Calculated properties

Compound  Space group  Functional  Computed least direct gap [eV]  measured
copper selenide Cu2Se  No. 96  hybrid DFT (HSE06)  1.59  Cu2Se (fluorite, Fm-3m): band gap = 1.2 eV (300 K, direct, uncertain)